Compound; Space group; Functional; Remark; Result
Tl3PO3S; P63; r2SCAN+rVV10; -; "energy above the convex hull 44 meV/atom; atomisation energy per atom 4.15 eV per atom; density 6.93 g/cm3; formation energy with SOC -1.316 eV per atom"
MgCd2ZnTe4; I-4; phonons at Γ and the response to a field (r2SCAN+rVV10); -; "total (electronic + ionic) dielectric constant passed to AMSET 9.5; effective polar phonon frequency in energy units 23 meV"
PbGa₂Al₃TaO₁₁; P6₃mc; DFT-r2SCAN; -; bulk modulus B_0 170 GPa
Zr₀.₇Al₀.₃O₁.₈₅/4H-SiC heterojunction; -; r2SCAN with hybrid band edges; "a learned potential made the glass; this method failed a lab check: barrier for electrons"; conduction band discontinuity ΔE_c (positive if higher in Zr₀.₇Al₀.₃O₁.₈₅) 0.683 eV